| Formula | Space group | System | Functional | Result |
|---|---|---|---|---|
| Ga₂S₃ | I4₁md | valence-band holes | HSE06 + SOC | thermoelectric power at room temperature and a carrier density of 1e+18 cm⁻³ 582 μV K⁻¹; thermoelectric power at room temperature and a carrier density of 1e+19 cm⁻³ 386 μV K⁻¹; thermoelectric power at room temperature and a carrier density of 1e+20 cm⁻³ 206 μV K⁻¹; thermoelectric power at room temperature and a carrier density of 1e+21 cm⁻³ 70 μV K⁻¹ |
| Bi₁₆O₂₅ | I4̄2m | - | r2SCAN shifted to the HSE06 gap | static refractive index n(0) 2.98; optical permittivity ε_opt 8.87; refractive index at 589 nm 2.46; birefringence in the long-wavelength limit 0.467; 589 nm birefringence 0.098; direct absorption onset at α = 1 μm⁻¹ 0.55 eV |
| Bi4As2TeSe3 | Cm | - | DFT (r2SCAN) | lowest Γ-point phonon frequency excluding acoustic modes (imaginary reported as negative) 30.31 1/cm |
| Tl₅NaI₆ | C2/m | - | r2SCAN+rVV10 | E_hull 22 meV/atom; energy of cohesion 2.63 eV atom⁻¹; density 6.18 g/cm³; spin-orbit-corrected formation energy per atom -0.755 eV atom⁻¹ |
| SiC(110) (F4̄3m) covered by cubic Si(110) | - | - | r2SCAN+rVV10 | work of separation 3.45 J m-2; shortest distance across the interface 1.88 Å; interfacial dipole shift 0.14 eV |
| Ba3SrMg4F16 | Cm | - | DFT (r2SCAN) | Fröhlich polaron constant α of conduction electrons 5.38; polaronic binding energy of a conduction electron 221 meV; polaron effective mass m*p (electron) 2.7 m₀; hole–LO-phonon Fröhlich coupling αh 28.8; effective LO phonon energy ħω_LO 38 meV |
| Sr3Zn2In2Ge4 | P-3m1 | - | hybrid DFT (HSE06) | calculated electronic band gap 0.00 eV |
| Rb2Ag2ZrTeS3 | P1 | - | r2SCAN+rVV10 | volume per atom 28.8 Å³/atom |